r²SCAN+rVV10 gives a Bi(0001) coating on B2O3(01−11) (trigonal boria structure) (remark: this method failed a lab check: a work of adhesion's change between two substrates) a work of separation of 0.19 J/m², a work of adhesion (capped at twice the metal surface energy) of 0.19 J/m² and a contact angle of 113 deg.

r²SCAN+rVV10 predicts that TaN(10-11) [P-6m2] on hexagonal Mg(0001) has a work of separation of 2.56 J/m², a shortest distance across the interface of 2.45 Å and a work function of TaN minus that of Mg of 0.472 eV.

r²SCAN+rVV10 predicts that Ag(111) on RuB2(210) (ruthenium diboride structure) has a work of separation of 2.44 J/m², a work of adhesion (capped at twice the metal surface energy) of 2.44 J/m², a contact angle of 14 deg and an interfacial separation of 1.50 Å.

r²SCAN+rVV10 gives orthorhombic Zn2SnO4(001) [spinel (100)] on tetragonal Cu2ZnGeTe4(001) a work of separation of 1.15 J/m², a shortest distance across the interface of 1.78 Å and an interface dipole barrier of -1.04 eV.

r²SCAN+rVV10 gives cubic GaSb(110) on trigonal TiS2(0001) a work of separation of 0.27 J/m², a shortest distance across the interface of 2.36 Å and an interface dipole barrier of -1.52 eV.

r²SCAN+rVV10 predicts that cubic Ag(110) on orthorhombic InVO4(001), coincidence cell 2 (remark: this method failed a lab check: work of separation) has a work of separation of 1.45 J/m².

r²SCAN+rVV10 gives cubic Ta(100) on tetragonal CaMoO4(001) (remark: this method failed a lab check: work of separation) a work of separation of 2.48 J/m².

r²SCAN+rVV10 gives W(100) [Im-3m] on orthorhombic CuTe(001) a work of separation of 2.34 J/m², a shortest distance across the interface of 2.76 Å and a work function of W minus that of CuTe of -0.47 eV.